Simulation summary

HSE06 run on graphite (C) [P63/mmc], +4.5% shear strain between [1-100] and [11-20] finished: calculated energy band gap = 0.00 eV; vs measured: unstrained C (graphite, P63/mmc): band gap 0.0 eV (0 K)
rev-vdW-DF2 run on indium monosulfide (InS) [C2/m] finished: density = 5.16 g/cm3; vs measured: InS (Pnnm): density 5.18 g/cm³